Zr2Mn3Ru (P63/mmc) by r2SCAN → energy above hull (E_hull) 43 meV/atom, cohesion energy 4.84 eV/atom, N(EF) 0.92 per eV per atom, unrenormalised electronic heat capacity coefficient 13.02 mJ/(mol K²), D_calc 7.63 g/cc